Computed values

When Gd<sub>2</sub>CN<sub>3</sub>Cl (Cmmm, #65) is calculated with r2SCAN, the net moment is 0.00 μB/formula unit.